r²SCAN+U shifted to the HSE06 gap gives CrTaO4 in C2/m a long-wavelength refractive index of 2.05, an ε_inf of 4.19, an index of refraction at 589 nm of 2.10, a static electronic birefringence of 0.088, a refractive-index anisotropy at 589 nm of 0.096 and an Abbe's number of 30.

r²SCAN shifted to the HSE06 gap predicts that Na2PmYF8 in I-4m2 has a long-wavelength refractive index of 1.47, an ε_inf of 2.15, an index of refraction at 589 nm of 1.47, a static electronic birefringence of 0.007, a refractive-index anisotropy at 589 nm of 0.008 and an Abbe's number of 96.

r²SCAN+U+rVV10 shifted to the HSE06 gap gives KSrFeBr5 in C2/c a long-wavelength refractive index of 1.71, an ε_inf of 2.92, an index of refraction at 589 nm of 1.74, a static electronic birefringence of 0.014, a refractive-index anisotropy at 589 nm of 0.016 and an Abbe's number of 30.

r²SCAN+rVV10 shifted to the HSE06 gap predicts that Cs2RbAcCl6 in C2/m has a long-wavelength refractive index of 1.60, an ε_inf of 2.55, an index of refraction at 589 nm of 1.62, a static electronic birefringence of 0.011, a refractive-index anisotropy at 589 nm of 0.011 and an Abbe's number of 46.

r²SCAN+rVV10 shifted to the HSE06 gap gives CuBr2·4H2O in P2_1/c a long-wavelength refractive index of 1.75, an ε_inf of 3.07, an index of refraction at 589 nm of 1.83, a static electronic birefringence of 0.216, a refractive-index anisotropy at 589 nm of 0.320 and an Abbe's number of 8.0.

r²SCAN shifted to the HSE06 gap predicts that Li4TiSe4 in I-42m has a long-wavelength refractive index of 2.18, an ε_inf of 4.74, an index of refraction at 589 nm of 2.33, a static electronic birefringence of 0.001, a refractive-index anisotropy at 589 nm of 0.006 and an Abbe's number of 9.1.

r²SCAN shifted to the HSE06 gap + SOC gives Rb2PbP2S6 in R-3m a long-wavelength refractive index of 2.58, an ε_inf of 6.65, an index of refraction at 589 nm of 3.03, a static electronic birefringence of 0.137, a refractive-index anisotropy at 589 nm of 0.158 and a direct absorption edge (α = 1 μm⁻¹) of 1.00 eV.

r²SCAN shifted to the HSE06 gap gives FrVTeO6 in Imma a long-wavelength refractive index of 2.34, an ε_inf of 5.48, an index of refraction at 589 nm of 2.55, a static electronic birefringence of 0.315, a refractive-index anisotropy at 589 nm of 0.454 and an Abbe's number of 6.8.

r²SCAN+U shifted to the HSE06 gap predicts that Li2Mn3AlO8 in C2/m has a long-wavelength refractive index of 2.15, an ε_inf of 4.63, an index of refraction at 589 nm of 2.25, a static electronic birefringence of 0.150, a refractive-index anisotropy at 589 nm of 0.176 and a direct absorption edge (α = 1 μm⁻¹) of 2.69 eV.

r²SCAN+rVV10 shifted to the HSE06 gap gives Cs2AcNpSe4 in P2/m a long-wavelength refractive index of 2.23, an ε_inf of 4.96, an index of refraction at 589 nm of 2.43, a static electronic birefringence of 0.179, a refractive-index anisotropy at 589 nm of 0.378 and a direct absorption edge (α = 1 μm⁻¹) of 1.96 eV.

r²SCAN shifted to the HSE06 gap gives CdCrO4 in Cmcm a long-wavelength refractive index of 2.10, an ε_inf of 4.41, an index of refraction at 589 nm of 2.19, a static electronic birefringence of 0.023, a refractive-index anisotropy at 589 nm of 0.028 and an Abbe's number of 15.

r²SCAN shifted to the HSE06 gap gives CaAgRuF6 in P42nm a long-wavelength refractive index of 1.60, an ε_inf of 2.55, an index of refraction at 589 nm of 1.62, a static electronic birefringence of 0.021, a refractive-index anisotropy at 589 nm of 0.021 and a direct absorption edge (α = 1 μm⁻¹) of 2.78 eV.

r²SCAN+rVV10 shifted to the HSE06 gap predicts that RbLiBe2Cl6 in R-3 has a long-wavelength refractive index of 1.59, an ε_inf of 2.53, an index of refraction at 589 nm of 1.61, a static electronic birefringence of 0.061, a refractive-index anisotropy at 589 nm of 0.065 and an Abbe's number of 53.

r²SCAN+U+rVV10 shifted to the HSE06 gap predicts that CoHfF6 in C2/m has a long-wavelength refractive index of 1.54, an ε_inf of 2.36, an index of refraction at 589 nm of 1.55, a static electronic birefringence of 0.069, a refractive-index anisotropy at 589 nm of 0.072 and an Abbe's number of 77.

r²SCAN+rVV10 shifted to the HSE06 gap predicts that NH4AlCl4 in I4_1/a has a long-wavelength refractive index of 1.61, an ε_inf of 2.60, an index of refraction at 589 nm of 1.63, a static electronic birefringence of 0.018, a refractive-index anisotropy at 589 nm of 0.019 and an Abbe's number of 53.

r²SCAN+rVV10 shifted to the HSE06 gap predicts that RbKB2Br8 in R-3 has a long-wavelength refractive index of 1.76, an ε_inf of 3.09, an index of refraction at 589 nm of 1.79, a static electronic birefringence of 0.013, a refractive-index anisotropy at 589 nm of 0.014 and an Abbe's number of 39.

r²SCAN shifted to the HSE06 gap predicts that Na8GeO6 in P6_3cm has a long-wavelength refractive index of 1.60, an ε_inf of 2.56, an index of refraction at 589 nm of 1.64, a static electronic birefringence of 0.015, a refractive-index anisotropy at 589 nm of 0.016 and an Abbe's number of 20.

r²SCAN+U+rVV10 shifted to the HSE06 gap predicts that Mn2PdI6 in P-31m has a long-wavelength refractive index of 2.50, an ε_inf of 6.26, an index of refraction at 589 nm of 2.74, a static electronic birefringence of 0.065, a refractive-index anisotropy at 589 nm of 0.987 and a direct absorption edge (α = 1 μm⁻¹) of 1.64 eV.

r²SCAN+rVV10 shifted to the HSE06 gap predicts that BaLaAlTe4 in P2_1/m has a long-wavelength refractive index of 2.71, an ε_inf of 7.34, an index of refraction at 589 nm of 3.06, a static electronic birefringence of 0.050, a refractive-index anisotropy at 589 nm of 0.140 and a direct absorption edge (α = 1 μm⁻¹) of 2.34 eV.

r²SCAN shifted to the HSE06 gap gives Zr2NiRuBi2 in I-42d a long-wavelength refractive index of 4.33, an ε_inf of 18.7, an index of refraction at 589 nm of 5.83, a static electronic birefringence of 0.026, a refractive-index anisotropy at 589 nm of 0.426 and a direct absorption edge (α = 1 μm⁻¹) of 1.39 eV.

r²SCAN+rVV10 shifted to the HSE06 gap predicts that Cs2MnTaS4 in Fddd has a long-wavelength refractive index of 2.58, an ε_inf of 6.67, an index of refraction at 589 nm of 2.09, a static electronic birefringence of 1.308, a refractive-index anisotropy at 589 nm of 0.396 and a direct absorption edge (α = 1 μm⁻¹) of 0.92 eV.

r²SCAN shifted to the HSE06 gap gives MgBe2N2 in P-3m1 a long-wavelength refractive index of 2.03, an ε_inf of 4.14, an index of refraction at 589 nm of 2.06, a static electronic birefringence of 0.068, a refractive-index anisotropy at 589 nm of 0.074 and an Abbe's number of 52.

r²SCAN+rVV10 shifted to the HSE06 gap gives Rb2KUS4 in P2/m a long-wavelength refractive index of 2.09, an ε_inf of 4.36, an index of refraction at 589 nm of 2.21, a static electronic birefringence of 0.224, a refractive-index anisotropy at 589 nm of 0.289 and a direct absorption edge (α = 1 μm⁻¹) of 2.74 eV.

r²SCAN shifted to the HSE06 gap predicts that RbSr2NbO5 in Immm has a long-wavelength refractive index of 1.94, an ε_inf of 3.76, an index of refraction at 589 nm of 1.99, a static electronic birefringence of 0.075, a refractive-index anisotropy at 589 nm of 0.081 and an Abbe's number of 28.